Computed values

Pd4 Si4 Y3 in Immm, No. 71 by r2SCAN meta-GGA → colour CIELAB (L*) 74, colour CIELAB (a*) 1, colour CIELAB (b*) 0.00, colour CIELAB (C*) 1
V2WMo2 in C2/m by r2SCAN meta-GGA → colour CIELAB (L*) 81, colour CIELAB (a*) 1, colour CIELAB (b*) 0.00, colour CIELAB (C*) 1
Ga1 P1 S2 Y4 in P2/m, No. 10 by r2SCAN meta-GGA → colour CIELAB (L*) 64, colour CIELAB (a*) 2, colour CIELAB (b*) 3, colour CIELAB (C*) 4
As1 B1 Ni3 in C2/m, No. 12 by r2SCAN meta-GGA → colour CIELAB (L*) 79, colour CIELAB (a*) 0.00, colour CIELAB (b*) 5, colour CIELAB (C*) 6
Ga5 In1 Pd2 in Immm, No. 71 by r2SCAN meta-GGA → colour CIELAB (L*) 86, colour CIELAB (a*) 1, colour CIELAB (b*) -1, colour CIELAB (C*) 1
Mo1 Si1 Zr1 in Pmmn, No. 59 by r2SCAN meta-GGA → colour CIELAB (L*) 79, colour CIELAB (a*) -2, colour CIELAB (b*) 1, colour CIELAB (C*) 2
Sc4PtGa12 in Im-3m by r2SCAN meta-GGA → colour CIELAB (L*) 81, colour CIELAB (a*) -1, colour CIELAB (b*) 4, colour CIELAB (C*) 4
CaNiAs2 in Cmcm by r2SCAN meta-GGA → colour CIELAB (L*) 73, colour CIELAB (a*) 3, colour CIELAB (b*) 7, colour CIELAB (C*) 7
Bi1 Cu4 P2 Sr1 in P4/mmm, No. 123 by r2SCAN meta-GGA → colour CIELAB (L*) 69, colour CIELAB (a*) 5, colour CIELAB (b*) 3, colour CIELAB (C*) 6
Ag4 Sr3 Zn4 in Immm, No. 71 by r2SCAN meta-GGA → colour CIELAB (L*) 89, colour CIELAB (a*) 0.00, colour CIELAB (b*) 2, colour CIELAB (C*) 2
Rh3 Sc2 Si5 in Ibam, No. 72 by r2SCAN meta-GGA → colour CIELAB (L*) 72, colour CIELAB (a*) 2, colour CIELAB (b*) -2, colour CIELAB (C*) 2
Nb3Ni2 in I4/mmm by r2SCAN meta-GGA → colour CIELAB (L*) 81, colour CIELAB (a*) -2, colour CIELAB (b*) 1, colour CIELAB (C*) 2
Mo1 Ti3 Zn1 in Cmcm, No. 63 by r2SCAN meta-GGA → colour CIELAB (L*) 82, colour CIELAB (a*) 1, colour CIELAB (b*) 2, colour CIELAB (C*) 2
Ag1 La1 Pd1 Sr1 in Amm2, No. 38 by r2SCAN meta-GGA → colour CIELAB (L*) 76, colour CIELAB (a*) -1, colour CIELAB (b*) 3, colour CIELAB (C*) 4
CoPd in P4/mmm by r2SCAN meta-GGA → colour CIELAB (L*) 85, colour CIELAB (a*) 0.00, colour CIELAB (b*) 4, colour CIELAB (C*) 4
Zr4NbAl3 in P4/mmm by r2SCAN meta-GGA → colour CIELAB (L*) 82, colour CIELAB (a*) -3, colour CIELAB (b*) 3, colour CIELAB (C*) 4
Al2 Ga1 Ir3 in P4/mmm, No. 123 by r2SCAN meta-GGA → colour CIELAB (L*) 72, colour CIELAB (a*) 2, colour CIELAB (b*) 3, colour CIELAB (C*) 4
Ba2Zn2In in Immm by r2SCAN meta-GGA → colour CIELAB (L*) 79, colour CIELAB (a*) 0.00, colour CIELAB (b*) 11, colour CIELAB (C*) 11
Co3 Ni3 Ta2 in Pmmm, No. 47 by r2SCAN meta-GGA → colour CIELAB (L*) 84, colour CIELAB (a*) 0.00, colour CIELAB (b*) 1, colour CIELAB (C*) 1
Ca2Rh4Sn3 in Cmce by r2SCAN meta-GGA → colour CIELAB (L*) 79, colour CIELAB (a*) 1, colour CIELAB (b*) 6, colour CIELAB (C*) 6
Hf3CuC in Cmcm by r2SCAN meta-GGA → colour CIELAB (L*) 77, colour CIELAB (a*) 1, colour CIELAB (b*) 17, colour CIELAB (C*) 17
Nb2 Pd1 Ta1 in P4mm, No. 99 by r2SCAN meta-GGA → colour CIELAB (L*) 84, colour CIELAB (a*) -1, colour CIELAB (b*) 4, colour CIELAB (C*) 4
Hf4 In3 Mo1 in P4/mmm, No. 123 by r2SCAN meta-GGA → colour CIELAB (L*) 78, colour CIELAB (a*) 2, colour CIELAB (b*) 2, colour CIELAB (C*) 3
diniobium carbide in Pnma, No. 62 by r2SCAN meta-GGA → colour CIELAB (L*) 77, colour CIELAB (a*) 0.00, colour CIELAB (b*) 2, colour CIELAB (C*) 2
P1 Te2 Zr2 in R3̄m, No. 166 by r2SCAN+rVV10 → colour CIELAB (L*) 70, colour CIELAB (a*) -3, colour CIELAB (b*) 1, colour CIELAB (C*) 3
Au7Zn5 in C2/m by r2SCAN meta-GGA → colour CIELAB (L*) 88, colour CIELAB (a*) 1, colour CIELAB (b*) 5, colour CIELAB (C*) 5
Ca2 Ga1 In3 Ir2 in Cm, No. 8 by r2SCAN meta-GGA → colour CIELAB (L*) 76, colour CIELAB (a*) 2, colour CIELAB (b*) 3, colour CIELAB (C*) 4
C4 Cu1 Zr6 in Cmcm, No. 63 by r2SCAN meta-GGA → colour CIELAB (L*) 70, colour CIELAB (a*) 1, colour CIELAB (b*) 0.00, colour CIELAB (C*) 1
Ga1 Rh1 Zr1 in P6₃/mmc, No. 194 by r2SCAN meta-GGA → colour CIELAB (L*) 77, colour CIELAB (a*) 0.00, colour CIELAB (b*) 3, colour CIELAB (C*) 3
Ag2 Al1 Mg8 in Imm2, No. 44 by r2SCAN meta-GGA → colour CIELAB (L*) 93, colour CIELAB (a*) 0.00, colour CIELAB (b*) -1, colour CIELAB (C*) 1
Ca2Pd2Bi in Immm by r2SCAN meta-GGA → colour CIELAB (L*) 77, colour CIELAB (a*) -2, colour CIELAB (b*) 8, colour CIELAB (C*) 8
tricobalt boride in Cmcm, No. 63 by r2SCAN meta-GGA → colour CIELAB (L*) 79, colour CIELAB (a*) 1, colour CIELAB (b*) 2, colour CIELAB (C*) 2